Calculated properties

Calculations on Si₃As₃N [P6₃/m, #176] with PET-MAD-S 1.6 (machine-learned potential) yield a cell volume V of 287.2 Å³, a number of atoms in the cell of 14 and a volume per atom of 20.51 Å³.

With r²SCAN, we obtain for Y₅Si₂O₁₂ [C2/m, #12] a cell volume V of 461.5 Å³ and a number of formula units Z of 2.

With r²SCAN, we obtain for Mg4Mn3Ga3 [Cmmm] a cell volume V of 705.2 Å³ and a number of formula units Z of 4.

Calculations on alpha-TeO2 [P41212] with AM05 yield a cell volume V (12 atoms) of 178.5 Å³ and a volume per atom of 14.87 Å³.

With r²SCAN, we obtain for Mo24Se31 [R3] a cell volume V (hexagonal axes, 165 atoms) of 3724 Å³.

With r²SCAN, we obtain for CuNCO [Cm, #8] a cell volume V (32 atoms) of 424.5 Å³.

With BEEF-vdW, we obtain for Co₂LiSi [Fm3̄m, #225] a cell volume V (16 atoms) of 164.1 Å³.

Calculations on Cd₅MgS₅Te [P3m1, #156] with HSE06 yield a cell volume V of 318.4 Å³, a number of atoms in the cell of 12 and a volume per atom of 26.53 Å³.

Calculations on sodium teflate [P4/n, #85] with r²SCAN+rVV10 yield a cell volume V (16 atoms) of 228.8 Å³.

With PET-OMat-S (machine-learned potential), we obtain for TiFeO₃ [Pm3̄m, #221] a cell volume V (Z = 1) of 54.35 Å³ and a volume per atom of 10.87 Å³.

Calculations on Cs₂ThSnS₄ [P2/m, #10] with PBEsol yield a cell volume V (Z = 1) of 243.8 Å³.

Calculations on alpha-magnesium bismuthide with PET-OMAD-S (machine-learned potential) yield a cell volume V (Z = 1) of 137.8 Å³.